formula	symmetry	method	result
barium zinc oxysulfide	Cmcm, #63	r2SCAN	strongest infrared line 197 cm-1; strongest infrared line's intensity 419 km/mol; total infrared intensity 1983 km/mol; highest polar longitudinal frequency 634 cm-1
ScZnAl	P-6m2, #187	r2SCAN	nearest neighbours (Zn–Al) 2.52 Å; nearest neighbours (Sc–Zn) 2.99 Å
RuPdNi2Ge2	P4mm, #99	PBEsol	resistivity times mean free path, ρλ (in the basal plane) 19.93 10⁻¹⁶ Ω m²; resistivity times mean free path, ρλ (along c) 19.07 10⁻¹⁶ Ω m²; Poisson's ratio (Hill average) 0.404
Ta4ZnSi	P4/mcc, #124	r2SCAN	permittivity at 633 nm (ε1) 4.5; permittivity at 633 nm (ε2) 24